## NaCo(CO3)2 [P-31c]
r²SCAN results
net magnetisation per formula unit: 0.00 Bohr magnetons

## AuPd₂H₂ [Imm2]
r²SCAN results
magnetic moment: 0.00 μB/formula unit